Calculated properties

At the DFT (PBE) level, AlInLi2Sc4 (P4/mmm) shows a total spin moment of 0.00 μB per formula unit. At the DFT (r2SCAN) level, Ag3Hg2Mg2Na2S14Tl5 (C2/m) shows a total spin moment of 0.00 μB per formula unit. At the DFT (r2SCAN) level, BaMn2SnSb (P4/nmm) shows a total spin moment of 0.00 μB per formula unit. According to r2SCAN+U, Au2GeNiO4 (P2/m) has a total spin moment of 0.00 μB per formula unit. At the DFT (PBE) level, Ac3La (Pm-3m) shows a total spin moment of 0.00 μB per formula unit. According to r2SCAN+U, Cl5MnW (C2221) has a total spin moment of 0.00 μB per formula unit. According to optB88-vdW, FeMn4RuTi6 (I4/mmm) (remark: another spin order may be lower) has a total spin moment of 1.82 μB per formula unit. At the DFT (PBE) level, Sr3Ni6P2Sb4 (Immm) shows a total spin moment of 0.00 μB per formula unit.